We ran PBEsol+D3 on an atomically thin sheet of SnZnSe₂ [R3m] (N = 3 layers) and found that its cleaving energy is 0.7 J m⁻².